Computed values

r2SCAN gives HfAc3As5 (space group P6_3/mcm, #193) a density of 8.67 g/cm³, an energy above competing phases of 34 meV/atom, a cohesive energy of 4.91 eV/atom and a states at Fermi level of 0.22 per eV per atom.
r2SCAN+U+rVV10 predicts that V2NbCl6 (space group P-31c, #163) has a density of 3.47 g/cm³.
r2SCAN gives Cu2IO6 (space group C2/m, #12) a density of 5.32 g/cm³, an energy above competing phases of 108 meV/atom, a cohesive energy of 3.25 eV/atom and a states at Fermi level of 0.34 per eV per atom.
PBE predicts that C15 Ir2Sc has a density of 14.06 g/cm³, an energy above competing phases of -5 meV/atom, a cohesive energy of 7.01 eV/atom and a states at Fermi level of 0.66 per eV per atom.